crystal  symmetry  case  theory  remark  result
NaNiCo<sub>3</sub>O<sub>8</sub>  C2/m, #12  -  r²SCAN+U  -  electron density-of-states effective mass 12 m₀; conduction-band effective DOS at 300 K 1.1e+21 per cm³; CB1–CB2 separation within the CBM spin channel 0.16 eV; m<sub>h</sub>* 4.0 m₀; m<sub>dh</sub>* 10 m₀; hole effective density of states (Nv) at 300 K 8.3e+20 per cm³
Y<sub>2</sub>Mn<sub>3</sub>OsSi<sub>4</sub>  P-4m2, #115  -  DFT (LDA)  doubtful: it includes the strain energy of another functional's geometry  E<sub>form</sub> -0.65 eV per atom
Pt3Al2  P-3m1  -  DFT-r2SCAN  -  interband part of Im ε(ω) at a photon energy of 3 eV 10; interband part of Im ε(ω) at a photon energy of 5 eV 5.9
calcium fluoride (110) on AlGaN<sub>2</sub> (100) [wurtzite (11-20)]  -  -  r²SCAN+rVV10  -  separation work 1.52 J m⁻²; shortest interatomic distance across the interface 1.76 Å; dipole potential step across the interface -2.22 eV
Ca4LaO(BO3)3  Cm  -  DFT-r2SCAN  signs depend on the cell's orientation  clamped-ion electro-optic coefficient r<sub>42</sub> -0.49 pm/V; clamped-ion electro-optic coefficient r<sub>33</sub> 0.33 pm/V; clamped-ion electro-optic coefficient r<sub>21</sub> -0.72 pm/V; clamped-ion electro-optic coefficient r<sub>31</sub> 0.47 pm/V; clamped-ion electro-optic coefficient r<sub>53</sub> 0.45 pm/V; clamped-ion electro-optic coefficient r<sub>11</sub> 0.01 pm/V
Cs3(B12H12)I  R-3m  -  DFT-r2SCAN  -  u<sub>rms</sub>,∥c(I, 298 K) 0.166 Å; rms thermal displacement of I atoms normal to the c axis at 298 K 0.150 Å
Cs<sub>2</sub>KTlPb<sub>2</sub>(CO<sub>3</sub>)<sub>2</sub>AtF<sub>3</sub>  P-6m2, #187  -  DFT-r2SCAN  -  E<sub>form</sub> -1.86 eV per atom
Zr<sub>3</sub>S<sub>4</sub>Te<sub>2</sub>  P-3m1, #164  pressurized to 3 GPa  vdW-DF-cx  -  calculated band gap E<sub>g</sub> 0.00 eV
BaCaHgCl<sub>6</sub>  P-31c, #163  -  r²SCAN+rVV10  -  Bader volume averaged over Ba sites 28.3 Å3; Bader volume averaged over Ca sites 13.0 Å3; Bader volume averaged over Hg sites 19.6 Å3; Bader volume averaged over Cl sites 34.7 Å3
Li<sub>4</sub>Am(BO<sub>3</sub>)<sub>2</sub>  P4<sub>2</sub>/mnm, #136  -  r²SCAN shifted to the HSE06 gap  -  direct absorption edge (α = 10 μm⁻¹) 0.53 eV; maximum theoretical PV efficiency for a 0.5-micrometer-thick absorber (direct absorption only) 16.3 %
Ca8As5P  I-4  -  DFT-HSE06  -  calculated band gap E<sub>g</sub> 0.00 eV
RhPt4In  C2/m  -  DFT-r2SCAN  -  bulk elastic modulus 234 GPa
4H-SiC  P6<sub>3</sub>mc, #186  complex formed by sulfur on the carbon site and oxygen in an interstitial position  DFT-r2SCAN  -  metastable (1+/0) donor level above the valence band 0.22 eV
Au2Sn3S4  R-3m  (01-11) surface  r²SCAN+rVV10  perhaps lowered by a distortion  surface energy per unit area 0.20 J m⁻²
a-(Nb<sub>2</sub>O<sub>5</sub>)<sub>0.369</sub>(Ta<sub>2</sub>O<sub>5</sub>)<sub>0.27</sub>(HfO<sub>2</sub>)<sub>0.361</sub>  -  -  r²SCAN+rVV10  a learned potential made the glass  Cahill–Pohl κ<sub>min</sub> at 300 K 0.77 W/mK; Cahill minimum lattice thermal conductivity κ<sub>min</sub> at high temperature 0.83 W/mK; P-wave velocity V<sub>P</sub> 4.17 km/s; transverse sound velocity v<sub>t</sub> 2.31 km/s
P-3m1 TiSe2(0001) on P41212 TeO2(101)  -  -  r²SCAN+rVV10  -  shortest interatomic distance across the interface 3.17 Å; dipole potential step across the interface 0.01 eV
(010) UOsB<sub>4</sub> surface  Cmmm, #65  U-terminated, with 2 B beneath  DFT-r2SCAN  -  surface energy per unit area 2.62 J m⁻²
Ag2TiV2Se6  C2/m  -  r²SCAN + SOC  -  theoretical (BH)_max 8 kJ/m³; μ₀M_spin 0.20 T
Sb<sub>6</sub>O<sub>8</sub>S  R-3, #148  -  DFT-PBEsol  -  static k value 44.9
HfTiPdCu  P4mm, #99  -  DFT-r2SCAN  -  electric field gradient V<sub>zz</sub> at Hf 7.97 ×10²¹ V/m²; Hf quadrupolar asymmetry parameter η<sub>Q</sub> 0.00; magnitude of e²qQ/h at the Hf site 650 MHz; frequency of the uppermost Hf NQR line 139 MHz; electric field gradient V<sub>zz</sub> at Ti 1.50 ×10²¹ V/m²; Ti quadrupolar asymmetry parameter η<sub>Q</sub> 0.00
Sc<sub>2</sub>In<sub>4</sub>O<sub>9</sub>  P-3c1, #165  antisite scandium on the indium sublattice, Wyckoff 4d, x = 1/3, y = 2/3, z = 0.31, chemical potentials most favourable to this defect  r²SCAN with HSE06 band edges  -  formation energy E<sub>f</sub> of the defect with charge 0 for a Fermi level at the top of the valence band -0.06 eV
PaSnI<sub>6</sub>  C2/m, #12  -  DFT-HSE06  -  calculated band gap E<sub>g</sub> 2.68 eV
HfTiN<sub>2</sub>  I4<sub>1</sub>/amd, #141  -  DFT-r2SCAN  -  rms vibrational amplitude of hafnium along a single axis at T = 0 K 0.026 Å; rms vibrational amplitude of titanium along a single axis at T = 0 K 0.042 Å; rms vibrational amplitude of nitrogen along a single axis at T = 0 K 0.050 Å
Sr2Ca2Mg2AsP3  Cm  -  HISS  -  m<sub>e</sub>* 0.35 m₀